Calculated properties

Within r2SCAN+U, Ba2YFeO5 (Cmc21, no. 36) is found to have a shear modulus of 32.3 GPa, a Young's modulus of 84.8 GPa, a Poisson ratio of 0.31, a density of 5.55 g/cm³, a hydrostatic bulk modulus of 71.8 GPa and a universal anisotropy index of 2.5.
KTlRe2O8 (P1, no. 1) was studied in r2SCAN meta-GGA, where its shear modulus equals 8 GPa and its Young's modulus equals 22 GPa.